Computed values

BaFeF$_4$ (Cmc2$_1$) by HSE06 hybrid DFT -> spin moment per Fe atom 3.42 μB [measured: ordered moment = 4.2 μB (for Fe)]
Fe$_2$MnGa (Fm-3m) by optB88-vdW -> spin moment per Fe atom 0.04 μB, spin moment per Mn atom 2.27 μB